Simulation summary

r2SCAN gives Sn3Rh4La2Sb (P-4m2) a permittivity at 633 nm (ε1) of -0.34 and a permittivity at 633 nm (ε2) of 13.

r2SCAN gives Ir2Ca2Si2C (C2/m) an interband ε2 (3 eV) of 11 and an interband ε2 (5 eV) of 7.9.

r2SCAN gives Zr2BS (R-3m) a net moment of 0.00 μB/atom.

r2SCAN predicts that a Si–vacancy defect pair (Si(La)–Vac(La)) in hexagonal lanthanum oxide (P-3m1) (remark: the host may rearrange around Si_La–v_La(+1); the host may rearrange around Si_La–v_La(0); Si_La–v_La can rearrange into a lower defect) has a metastable transition level above valence band (+1/0) of 0.64 eV.

r2SCAN predicts that La3RhPt2In3 (P-62m) has a field gradient Vzz (In) of 3.68 ×10²¹ V/m², a field gradient's asymmetry (In) of 0.95, a quadrupole coupling size (In) of 68.7 MHz and a highest NQR line (In) of 10.6 MHz.

r2SCAN gives SnRh2Sc (P4/mmm) a plasma frequency of 4.32 eV, a rms Fermi velocity of 5.18 ×10⁵ m/s, a resistivity times mean free path of 14.8 ×10⁻¹⁶ Ω m², a lowest plasma frequency of 2.99 eV, a highest plasma frequency of 6.17 eV and a resistivity times mean free path along best axis of 7.98 ×10⁻¹⁶ Ω m².

r2SCAN predicts that MgAu3In (Cm) has a bulk modulus of 97 GPa.

HSE06 gives Rh4Pd3LaO12 (Im-3) a calculated gap of one spin of 1.93 eV.

r2SCAN predicts that La4FeSn (Immm) has a mean Bader basin volume (La) of 28.6 Å³, a mean Bader basin volume (Fe) of 23.0 Å³ and a mean Bader basin volume (Sn) of 44.7 Å³.

r2SCAN gives MnCo5 (C2/m) a plasma frequency of 6.12 eV, a rms Fermi velocity of 4.53 ×10⁵ m/s, a resistivity times mean free path of 8.02 ×10⁻¹⁶ Ω m², a lowest plasma frequency of 5.99 eV, a highest plasma frequency of 6.23 eV and a resistivity times mean free path along best axis of 7.04 ×10⁻¹⁶ Ω m².

HSE06 predicts that InAg4La (Cmmm) has a lowest optical phonon at the zone centre (negative if imaginary) of 37.18 cm⁻¹.

r2SCAN predicts that SnZn2Pt9 (P4/mmm) has an absorption of a small sphere in water (400 to 700 nm) of 11 μm²/μm³ and an absorption of a small sphere in water (700 to 1350 nm) of 4.3 μm²/μm³.